Simulation summary

| compound | space group | theory | remark | result |
|---|---|---|---|---|
| BaLuCuSe3 | Cmcm | r2SCAN+rVV10 shifted to the HSE06 gap | - | calculated blueshift of the absorption onset from the bandgap 0.81 eV; threshold energy for direct absorption of 10 per micrometer 3.75 eV; direct absorption coefficient at 589 nm 0.0052 per μm; photovoltaic efficiency limit of a 0.5 μm film from direct optical transitions 8.4 % |
| orthorhombic Cs₂Te | Pnma | r2SCAN+rVV10 shifted to the HSE06 gap | - | calculated blueshift of the absorption onset from the bandgap 0.35 eV; threshold energy for direct absorption of 10 per micrometer 3.46 eV; direct absorption coefficient at 589 nm 0.00 per μm; photovoltaic efficiency limit of a 0.5 μm film from direct optical transitions 5.7 % |
| CsNpOsO6 | Imma | r2SCAN shifted to the HSE06 gap | - | calculated blueshift of the absorption onset from the bandgap 0.11 eV; threshold energy for direct absorption of 10 per micrometer 1.79 eV; photovoltaic efficiency limit of a 0.5 μm film from direct optical transitions 27.5 % |
| Na4PbGe2S6 | C2 | r2SCAN shifted to the HSE06 gap + SOC | - | calculated blueshift of the absorption onset from the bandgap 0.22 eV; threshold energy for direct absorption of 10 per micrometer 3.18 eV; direct absorption coefficient at 589 nm 0.00 per μm; photovoltaic efficiency limit of a 0.5 μm film from direct optical transitions 7.4 % |
| monoclinic Co(SO₄)₂ | C2/m | r2SCAN+U+rVV10 shifted to the HSE06 gap | - | calculated blueshift of the absorption onset from the bandgap 0.12 eV; threshold energy for direct absorption of 10 per micrometer 2.44 eV; direct absorption coefficient at 589 nm 0.00 per μm; photovoltaic efficiency limit of a 0.5 μm film from direct optical transitions 12.9 % |
| rhombohedral Rb₂KAu₃Bi₂ | R3̄m | r2SCAN shifted to the HSE06 gap + SOC | - | calculated blueshift of the absorption onset from the bandgap 0.14 eV; threshold energy for direct absorption of 10 per micrometer 1.76 eV; direct absorption coefficient at 589 nm 36 per μm; photovoltaic efficiency limit of a 0.5 μm film from direct optical transitions 28.2 % |
| Mg3V5O4(BO3)4 | P1 | r2SCAN+U shifted to the HSE06 gap | - | calculated blueshift of the absorption onset from the bandgap 0.01 eV; threshold energy for direct absorption of 10 per micrometer 1.38 eV; direct absorption coefficient at 589 nm 0.45 per μm; photovoltaic efficiency limit of a 0.5 μm film from direct optical transitions 22.7 % |
| rhombohedral TlSmS₂ | R3̄m | r2SCAN+rVV10 shifted to the HSE06 gap | 4f levels left out | calculated blueshift of the absorption onset from the bandgap 0.94 eV; threshold energy for direct absorption of 10 per micrometer 3.85 eV; direct absorption coefficient at 589 nm 0.00 per μm; photovoltaic efficiency limit of a 0.5 μm film from direct optical transitions 2.1 % |
| monoclinic MgGa₂I₈ | C2/m | r2SCAN shifted to the HSE06 gap + SOC | - | calculated blueshift of the absorption onset from the bandgap 0.22 eV; threshold energy for direct absorption of 10 per micrometer 3.70 eV; direct absorption coefficient at 589 nm 0.00 per μm; photovoltaic efficiency limit of a 0.5 μm film from direct optical transitions 7.5 % |
| tetragonal Cs₂Hg₂CrBr₄ | I4/mmm | r2SCAN+rVV10 shifted to the HSE06 gap | - | calculated blueshift of the absorption onset from the bandgap 0.10 eV; threshold energy for direct absorption of 10 per micrometer 2.39 eV; direct absorption coefficient at 589 nm 0.00 per μm; photovoltaic efficiency limit of a 0.5 μm film from direct optical transitions 13.3 % |
| monoclinic BaCoO₃ | C2 | r2SCAN+U shifted to the HSE06 gap | - | calculated blueshift of the absorption onset from the bandgap 0.29 eV; threshold energy for direct absorption of 10 per micrometer 2.44 eV; direct absorption coefficient at 589 nm 0.00 per μm; photovoltaic efficiency limit of a 0.5 μm film from direct optical transitions 14.0 % |
| monoclinic Y₄C₇ | P2₁/c | r2SCAN shifted to the HSE06 gap | - | calculated blueshift of the absorption onset from the bandgap 0.18 eV; threshold energy for direct absorption of 10 per micrometer 1.60 eV; direct absorption coefficient at 589 nm 33 per μm; photovoltaic efficiency limit of a 0.5 μm film from direct optical transitions 27.7 % |
| monoclinic LaSc₃Te₆ | P2₁/m | r2SCAN shifted to the HSE06 gap + SOC | - | calculated blueshift of the absorption onset from the bandgap 0.04 eV; threshold energy for direct absorption of 10 per micrometer 1.75 eV; direct absorption coefficient at 589 nm 21 per μm; photovoltaic efficiency limit of a 0.5 μm film from direct optical transitions 7.6 % |
| monoclinic Ca₃SmSb₃ | Cc | r2SCAN+rVV10 shifted to the HSE06 gap | 4f levels left out | calculated blueshift of the absorption onset from the bandgap 0.32 eV; threshold energy for direct absorption of 10 per micrometer 1.55 eV; direct absorption coefficient at 589 nm 33 per μm; photovoltaic efficiency limit of a 0.5 μm film from direct optical transitions 21.5 % |
| tetragonal Cs₂EuMgSb₂ | P4̄m2 | r2SCAN+rVV10 shifted to the HSE06 gap | - | calculated blueshift of the absorption onset from the bandgap 0.15 eV; threshold energy for direct absorption of 10 per micrometer 2.24 eV; direct absorption coefficient at 589 nm 6.1 per μm; photovoltaic efficiency limit of a 0.5 μm film from direct optical transitions 27.2 % |
| Li2SrCeCl8 | P2/m | r2SCAN+rVV10 shifted to the HSE06 gap | - | calculated blueshift of the absorption onset from the bandgap 0.13 eV; threshold energy for direct absorption of 10 per micrometer 3.18 eV; direct absorption coefficient at 589 nm 0.00 per μm; photovoltaic efficiency limit of a 0.5 μm film from direct optical transitions 7.2 % |
| tetragonal ordered Mg₀.₂₅Cd₀.₇₅Te | I4̄2m | r2SCAN+rVV10 shifted to the HSE06 gap | - | calculated blueshift of the absorption onset from the bandgap 0.03 eV; threshold energy for direct absorption of 10 per micrometer 3.14 eV; direct absorption coefficient at 589 nm 1.9 per μm; photovoltaic efficiency limit of a 0.5 μm film from direct optical transitions 21.2 % |
| rhombohedral Mn₂Ti₃Nb(PO₄)₆ | R3 | r2SCAN+U shifted to the HSE06 gap | - | calculated blueshift of the absorption onset from the bandgap 0.00 eV; threshold energy for direct absorption of 10 per micrometer 1.36 eV; direct absorption coefficient at 589 nm 0.00 per μm; photovoltaic efficiency limit of a 0.5 μm film from direct optical transitions 16.1 % |
| monoclinic GaCl | C2/m | r2SCAN+rVV10 shifted to the HSE06 gap | - | calculated blueshift of the absorption onset from the bandgap 0.07 eV; threshold energy for direct absorption of 10 per micrometer 1.45 eV; photovoltaic efficiency limit of a 0.5 μm film from direct optical transitions 31.1 % |
| monoclinic K₃Pr₂TmTe₆ | C2/m | r2SCAN+rVV10 shifted to the HSE06 gap | 4f levels left out | calculated blueshift of the absorption onset from the bandgap 0.81 eV; threshold energy for direct absorption of 10 per micrometer 2.80 eV; direct absorption coefficient at 589 nm 0.00 per μm; photovoltaic efficiency limit of a 0.5 μm film from direct optical transitions 6.0 % |
| monoclinic MgIn₂Te₂Se₂ | C2 | r2SCAN+rVV10 shifted to the HSE06 gap | - | calculated blueshift of the absorption onset from the bandgap 0.19 eV; threshold energy for direct absorption of 10 per micrometer 2.72 eV; direct absorption coefficient at 589 nm 1.0 per μm; photovoltaic efficiency limit of a 0.5 μm film from direct optical transitions 20.4 % |
| monoclinic Sr₄P₂O | P2₁/m | r2SCAN+rVV10 shifted to the HSE06 gap | - | calculated blueshift of the absorption onset from the bandgap 0.48 eV; threshold energy for direct absorption of 10 per micrometer 2.08 eV; direct absorption coefficient at 589 nm 10 per μm; photovoltaic efficiency limit of a 0.5 μm film from direct optical transitions 22.6 % |
| tetragonal Cs₂CeI₂Br₄ | I4/mmm | r2SCAN shifted to the HSE06 gap + SOC | - | calculated blueshift of the absorption onset from the bandgap 0.37 eV; threshold energy for direct absorption of 10 per micrometer 2.70 eV; direct absorption coefficient at 589 nm 0.41 per μm; photovoltaic efficiency limit of a 0.5 μm film from direct optical transitions 15.8 % |
| orthorhombic KAsH₂ | Pmmn | r2SCAN shifted to the HSE06 gap | - | calculated blueshift of the absorption onset from the bandgap 0.04 eV; threshold energy for direct absorption of 10 per micrometer 3.29 eV; direct absorption coefficient at 589 nm 0.00 per μm; photovoltaic efficiency limit of a 0.5 μm film from direct optical transitions 10.5 % |